γ''-NbNi3 [I4/mmm] / PET-OMAD-S (machine-learned potential) / unit cell volume 95.28 Å³ / number of formula units Z 2
intermetallic CaMg2Pd9 [R-3] / r²SCAN / unit cell volume (hexagonal axes) 572.0 Å³ / number of formula units Z 3 / volume per atom 15.89 Å³
Nb2WTiO8 (niobium tungsten titanium oxide) [Cmmm] / SevenNet-0 (machine-learned potential) / unit cell volume (24 atoms) 288.2 Å³
PbSi3Ge4 [P3m1] / PET-MAD-S 1.6 (machine-learned potential) / unit cell volume 190.9 Å³ / number of atoms in the cell 8
intermetallic HfZrFe7 [Cm] / MACE-MPA-0 (machine-learned potential) / unit cell volume 248.7 Å³ / number of formula units Z 2
PbO (lead(II) oxide) [Imm2] / r²SCAN+rVV10 / unit cell volume (Z = 6) 229.8 Å³ / volume per atom 19.15 Å³
KNaSmTaO5 [P4/nmm] / r²SCAN / unit cell volume 266.4 Å³ / number of atoms in the cell 18
Ti3Ir2AuGa2Al [Amm2] / SOGGA11 / unit cell volume 287.0 Å³ / number of atoms in the cell 18 / volume per atom 15.95 Å³
KAgO2 [Cmcm] / r²SCAN / unit cell volume (16 atoms) 298.8 Å³ / volume per atom 18.67 Å³
stillwellite-type PrGeBO5 [P3_1] / r²SCAN+rVV10 / unit cell volume (Z = 3) 284.6 Å³ / volume per atom 11.86 Å³
K2PdCu2Cl8 (potassium palladium copper chloride) [C2/m] / PET-OMat-S (machine-learned potential) / unit cell volume 681.6 Å³ / number of atoms in the cell 26 / volume per atom 26.21 Å³
α-tantalum hemicarbide / vdW-DF3-opt2 / unit cell volume (Z = 1) 41.28 Å³